compound & space group & system & theory & remark & bulk elastic modulus [GPa] \\
\hline
AgHgBi$_2$As$_2$ & Pm & - & r2SCAN & - & 41 \\
C$_{25}$H$_{25}$BrO$_5$ & P1 & - & r2SCAN+rVV10 & - & 10 \\
CuNi9O10 & P-1 & - & r2SCAN+U & - & 209 \\
Cu2Co3O8 & P-1 & - & r2SCAN+U & - & 208 \\
NaSbP2S6 & P21/c & - & r2SCAN & - & 20 \\
Nb4MnCrB4 & P4/m & - & HSE06 & - & 284 \\
HgUO4 & Cmmm & - & r2SCAN & - & 74 \\
Ba$_3$Ta$_2$O$_7$ & I4/mmm & - & r2SCAN & - & 148 \\
Sc$_8$Sb$_7$Te & Fm$\bar{3}$m & - & r2SCAN+rVV10 & - & 73 \\
DyFeO3 & P63cm & - & r2SCAN & - & 172 \\
TiGaAl & I4$_1$/amd & - & r2SCAN & - & 117 \\
Hf$_3$Zr$_3$VBi$_2$ & P$\bar{6}$2m & - & r2SCAN & - & 103 \\
MgZr$_3$C & Pm$\bar{3}$m & - & MACE-MPA-0 (machine-learned potential) & - & 113 \\
CeZnAsN & R$\bar{3}$m & - & r2SCAN & - & 94 \\
Ti$_6$WSn & Amm2 & - & r2SCAN & - & 127 \\
V$_2$SiGeO$_4$ & R$\bar{3}$m & 1 + 1 superlattice & PET-OMat-S (machine-learned potential) & doubtful: it relaxed to a cell whose proportions differ from the given one's by over 8% & 125 \\